* strontium gallate (SrGa<sub>2</sub>O<sub>4</sub>) (P2<sub>1</sub>/c, no. 14): HSE06 hybrid DFT calculated smallest direct gap 4.93 eV, calculated band gap with SOC 4.93 eV [expt.: SrGa2O4 (phase not stated): optical gap 4.7 eV (optical absorption)]
* BaAu<sub>2</sub>F<sub>8</sub> (I422, no. 97): HSE06 hybrid DFT calculated smallest direct gap 4.59 eV, calculated band gap with SOC 4.45 eV, calculated direct gap E<sub>g</sub>,dir with spin-orbit coupling included 4.49 eV
* MgV<sub>2</sub>O<sub>5</sub> (Cmcm, no. 63), V 2p3/2: r2SCAN+U VBM-referenced binding energy (BE) 516.86 eV
* NiPd<sub>2</sub>Sb<sub>6</sub> (P-31m, no. 162): r2SCAN meta-GGA ω<sub>p</sub> 3.81 eV, √⟨v_F²⟩ 5.92 ×10⁵ m/s, interconnect figure of merit ρλ 21.5 ×10⁻¹⁶ Ω m², smallest intraband plasma frequency 3.67 eV, maximum Drude plasma frequency 4.06 eV, electrical resistivity times electron mean free path (ρ·λ) for transport along the best axis 19.4 ×10⁻¹⁶ Ω m²
* RbNbSe<sub>3</sub> (P2<sub>1</sub>2<sub>1</sub>2<sub>1</sub>, no. 19): r2SCAN+rVV10 shear modulus of elasticity 14 GPa, E 35 GPa
* tin telluride (SnTe) (R-3m, no. 166), +1.5% biaxial strain parallel to (0001): optB88-vdW energy relative to the unstrained structure 2.876 meV/atom, average in-plane stress (tensile positive) 0.842 GPa
* Y<sub>2</sub>ZnGa<sub>3</sub> (Imm2, no. 44): r2SCAN meta-GGA ρλ along the worst axis 16.2 ×10⁻¹⁶ Ω m²
* CaHfSb<sub>2</sub> (R3m, no. 160): AM05 formation energy per atom -0.70 eV per atom